Simulation summary

## Ti2ZrC3 (P-3m1)
optB88-vdW results
unit cell volume: 67.03 Å³
number of atoms in the cell: 6
volume per atom: 11.17 Å³

## WTeO6 (P4mm)
revTPSS results
unit-cell volume: 111.2 Å³
number of formula units Z: 1

## Hf2ZnC (R-3m)
r2SCAN results
unit cell volume (hexagonal axes): 191.9 Å³
number of formula units Z: 3

## Th2Sc (I4/mmm)
r2SCAN results
unit-cell volume (6 atoms): 179.8 Å³
volume per atom: 29.97 Å³

## ZrTi2Bi (P42/mmc)
r2SCAN+rVV10 results
unit cell volume: 161.1 Å³
number of atoms in the cell: 8
volume per atom: 20.14 Å³

## Mg3SbAs (P3m1)
r2SCAN results
conventional cell volume (5 atoms): 118.4 Å³

## chromium difluoride (Pnma)
r2SCAN+U results
volume of the conventional unit cell (Z = 4): 173.4 Å³

## Sn3Si5 (P-43m)
WC results
unit cell volume: 203.0 Å³
number of formula units Z: 1

## Na2Mg2PAs (P4mm)
r2SCAN results
cell volume V (6 atoms): 131.6 Å³
volume per atom: 21.94 Å³

## LaFe3O4 (Pm-3n)
HSE06 results
cell volume V (Z = 2): 199.8 Å³

## bismuth manganite (Cc)
r2SCAN+U results
cell volume V (Z = 4): 248.4 Å³

## Hf4Mn (Ibam)
PBEsol results
unit cell volume (20 atoms): 389.9 Å³